DFT results

## GdPb₂SbO₆ (space group C2/m, No. 12)
r2SCAN results
volume of the conventional unit cell (Z = 2): 292.8 Å³